First-principles data

r2SCAN+rVV10 shifted to the HSE06 gap predicts that Bi2Ba2O2S3 [C2/m] has a calculated offset of the absorption onset above the band gap of 0.15 eV, an E_onset (direct absorption, α = 10/μm) of 3.13 eV, a coefficient of direct absorption for 589 nm light of 0.00 per μm and an ideal solar cell efficiency for a 0.5 μm thick absorber with direct absorption only of 13.5 %.